Within HSE06 with spin–orbit coupling, LaMg$_{3}$Sb$_{3}$ (R$\bar{3}$, #148) is found to have an intrinsic carrier density at 600 K of 5.9e+15 cm^-3 and an intrinsic carrier density at 900 K of 2.7e+17 cm^-3. Sr$_{2}$ZnSbP (P2$_{1}$/m, #11) was studied in r2SCAN with spin–orbit coupling (remark: The undoped crystal's own electrons and holes change the coefficient by 10 μV/K or more up to 10¹⁸ per cm³ at 900 K, and the second set's often at heavier doping and lower temperature too. Those values hang on the gap, and on giving electrons and holes the same relaxation time. r2SCAN usually makes a gap too narrow. HSE06 gives these bands a gap of 0.97 eV), where its intrinsic carrier density at 600 K equals 8.1e+16 cm^-3 and its intrinsic carrier density at 900 K equals 1.5e+18 cm^-3. kesterite-type Cu$_{2}$ZnGeSe$_{4}$ was studied in HSE06 with spin–orbit coupling, where its intrinsic carrier density at 600 K equals 1e+15 cm^-3 and its intrinsic carrier density at 900 K equals 7e+16 cm^-3. Ga7AlAs8 (F-43m) was studied in r2SCAN with spin–orbit coupling, where its intrinsic carrier density at 600 K equals 6.1e+14 cm^-3 and its intrinsic carrier density at 900 K equals 3.5e+16 cm^-3. NiPt$_{2}$Se$_{6}$ (C2/m, #12) was studied in r2SCAN with spin–orbit coupling (remark: The undoped crystal's own electrons and holes change the coefficient by 10 μV/K or more up to 10²⁰ per cm³ at 300 K, up to 10²⁰ at 600 K and up to 10²¹ at 900 K, and the second set's often at heavier doping and lower temperature too. Those values, of which some even have their sign reversed, hang on the overlap, and on giving electrons and holes the same relaxation time. r2SCAN can close a real gap. HSE06 gives these bands a gap of 0.11 eV), where its intrinsic carrier density at room temperature equals 1.2e+20 cm^-3, its intrinsic carrier density at 600 K equals 2.3e+20 cm^-3 and its intrinsic carrier density at 900 K equals 3.7e+20 cm^-3. Within r2SCAN with spin–orbit coupling, Ca$_{3}$In$_{2}$P$_{4}$ (Pnnm, #58) is found to have an intrinsic carrier density at 600 K of 5.8e+14 cm^-3 and an intrinsic carrier density at 900 K of 5.3e+16 cm^-3. Within HSE06 with spin–orbit coupling, tetragonal ZrOS (P4/nmm) is found to have an intrinsic carrier density at 900 K of 2e+15 cm^-3. Within HSE06 with spin–orbit coupling, BaSr$_{2}$CaSb$_{2}$O (I4mm, #107) is found to have an intrinsic carrier density at 600 K of 1.1e+14 cm^-3 and an intrinsic carrier density at 900 K of 1.4e+16 cm^-3. CaAl2Si2-type BaCd$_{2}$As$_{2}$ was studied in HSE06 with spin–orbit coupling, where its intrinsic carrier density at 600 K equals 2.1e+15 cm^-3 and its intrinsic carrier density at 900 K equals 9.5e+16 cm^-3. ordered SiTe$_{0.5}$Se$_{1.5}$ (Cm, #8) was studied in r2SCAN with spin–orbit coupling, where its intrinsic carrier density at 900 K equals 1.2e+16 cm^-3. Within r2SCAN with spin–orbit coupling, Sb$_{2}$S$_{3}$ (C2/m, #12) (remark: The undoped crystal's own electrons and holes change the coefficient by 10 μV/K or more up to 10¹⁸ per cm³ at 900 K, and the second set's often at heavier doping and lower temperature too. Those values hang on the gap, and on giving electrons and holes the same relaxation time. r2SCAN usually makes a gap too narrow. HSE06 gives these bands a gap of 1.55 eV) is found to have an intrinsic carrier density at 600 K of 5.1e+14 cm^-3 and an intrinsic carrier density at 900 K of 5.8e+16 cm^-3. Within HSE06 with spin–orbit coupling, Pt$_{5}$TlAs (P4/mmm, #123) is found to have an intrinsic carrier density at room temperature of 1.2e+21 cm^-3, an intrinsic carrier density at 600 K of 1.2e+21 cm^-3 and an intrinsic carrier density at 900 K of 1.2e+21 cm^-3. BaCaMgAsP (Cmc2$_{1}$, #36) was studied in r2SCAN with spin–orbit coupling (remark: The undoped crystal's own electrons and holes change the coefficient by 10 μV/K or more up to 10¹⁸ per cm³ at 900 K, and the second set's often at heavier doping and lower temperature too. Those values hang on the gap, and on giving electrons and holes the same relaxation time. r2SCAN usually makes a gap too narrow. HSE06 gives these bands a gap of 1.29 eV), where its intrinsic carrier density at 600 K equals 1.6e+15 cm^-3 and its intrinsic carrier density at 900 K equals 9.5e+16 cm^-3. Within r2SCAN with spin–orbit coupling, TlGaSe$_{2}$ (I4/mcm, #140) (remark: The undoped crystal's own electrons and holes change the coefficient by 10 μV/K or more up to 10¹⁸ per cm³ at 600 K and up to 10¹⁹ at 900 K, and the second set's often at heavier doping and lower temperature too. Those values hang on the gap, and on giving electrons and holes the same relaxation time. r2SCAN usually makes a gap too narrow. HSE06 gives these bands a gap of 0.73 eV) is found to have an intrinsic carrier density at room temperature of 2.9e+14 cm^-3, an intrinsic carrier density at 600 K of 1.8e+17 cm^-3 and an intrinsic carrier density at 900 K of 2e+18 cm^-3.